First-principles data

* monoclinic AsSe2 (space group C2, no. 5): optB86b-vdW magnetic moment 0.00 μB/formula unit